{"compound": "ordered Rb0.5Na0.5MgAs", "space_group": "#99", "method": "r2SCAN+rVV10", "distance to the convex hull [meV/atom]": 32, "atomisation energy per atom [eV/atom]": 2.73, "volumetric mass density [g/cm3]": 3.22}
{"compound": "Li3Tb2SbS6", "space_group": "#12", "method": "r2SCAN", "remark": "4f levels left out", "distance to the convex hull [meV/atom]": 17, "volumetric mass density [g/cm3]": 4.39, "DFT+SOC formation energy [eV/atom]": -1.652}
{"compound": "Cr(BF4)F", "space_group": "#15", "method": "r2SCAN+U", "distance to the convex hull [meV/atom]": 0.0, "volumetric mass density [g/cm3]": 2.73}
{"compound": "CeSCl", "space_group": "#61", "measured": "density 4.33 g/cm³ (orthorhombic, α-CeSI type, X-ray density, X-ray powder diffraction)", "method": "r2SCAN+rVV10", "distance to the convex hull [meV/atom]": 16, "atomisation energy per atom [eV/atom]": 5.46, "volumetric mass density [g/cm3]": 4.29}
{"compound": "trirutile MgTa2O6", "method": "r2SCAN", "distance to the convex hull [meV/atom]": 6, "atomisation energy per atom [eV/atom]": 6.99, "volumetric mass density [g/cm3]": 7.81, "DFT+SOC formation energy [eV/atom]": -3.131}